Calculations on CsBa6HfRu4O18 (R3m) with r2SCAN+rVV10 yield a site magnetic moment (max.) of 1.39 Bohr magnetons and a μ_0M_s of 0.00 T.